r²SCAN with HSE06 band edges predicts that the V_Cu defect in Cu2P7 (C2/m) (Wyckoff 4i, x = 0.38, y = 0, z = 0.21, growth conditions giving the defect its lowest formation energy) has a defect formation energy of the 0 charge state for EF at the valence band edge of 1.05 eV and a defect formation energy of the -1 charge state for EF at the valence band edge of 1.09 eV.
r2SCAN predicts that YRhGa4 (Pmma) has an occupation n_4p per Ga atom of 2.1 and a DOS-weighted average of E − EF over occupied Ga 4p states of -4.01 eV.